DFT results

InHf2Te4 (P2/m)
functional: r²SCAN+rVV10
position of the reflectivity dip: 420 nm
reflectivity at the bottom of the spectral dip: 31 %

tetragonal GaVTi₂ (P4/mmm, #123)
functional: r²SCAN
position of the reflectivity dip: 510 nm
reflectivity at the bottom of the spectral dip: 50 %

Y2ZrIn (P4/mmm)
functional: r²SCAN
position of the reflectivity dip: 660 nm
reflectivity at the bottom of the spectral dip: 45 %

Ag8Zn4Bi (I4/mmm)
functional: r²SCAN
position of the reflectivity dip: 690 nm
reflectivity at the bottom of the spectral dip: 62 %

monoclinic BiZr₃ (P2₁/m, #11)
functional: r²SCAN
position of the reflectivity dip: 400 nm
reflectivity at the bottom of the spectral dip: 47 %

Zr2Ir4GaSi3 (P-4m2)
functional: r²SCAN
position of the reflectivity dip: 630 nm
reflectivity at the bottom of the spectral dip: 45 %

hexagonal InCuTb (P6̄2m, #189)
functional: r²SCAN
position of the reflectivity dip: 420 nm
reflectivity at the bottom of the spectral dip: 43 %

tetragonal AlPt₄La₂Si₃ (P4̄m2, #115)
functional: r²SCAN
position of the reflectivity dip: 530 nm
reflectivity at the bottom of the spectral dip: 39 %

rhombohedral AuPd₃Ba₂ (R3̄m, #166)
functional: r²SCAN
position of the reflectivity dip: 560 nm
reflectivity at the bottom of the spectral dip: 46 %

tetragonal AuCuSc (I4mm, #107)
functional: r²SCAN
position of the reflectivity dip: 660 nm
reflectivity at the bottom of the spectral dip: 42 %

hexagonal PtMgCe (P6̄2m, #189)
functional: r²SCAN
position of the reflectivity dip: 400 nm
reflectivity at the bottom of the spectral dip: 36 %

monoclinic RuMg₂Ge₂ (C2/m, #12)
functional: r²SCAN
position of the reflectivity dip: 470 nm
reflectivity at the bottom of the spectral dip: 45 %

tetragonal BiSr₂F₂ (I4/mmm, #139)
functional: r²SCAN
position of the reflectivity dip: 440 nm
reflectivity at the bottom of the spectral dip: 7 %

hexagonal Ga₄Zn₂Sr₃ (P6̄m2, #187)
functional: r²SCAN
position of the reflectivity dip: 460 nm
reflectivity at the bottom of the spectral dip: 35 %

tetragonal Zn₄NiLa₅ (P4/mmm, #123)
functional: r²SCAN
position of the reflectivity dip: 620 nm
reflectivity at the bottom of the spectral dip: 57 %

orthorhombic IrFe₂ (Cmcm, #63)
functional: r²SCAN
position of the reflectivity dip: 480 nm
reflectivity at the bottom of the spectral dip: 50 %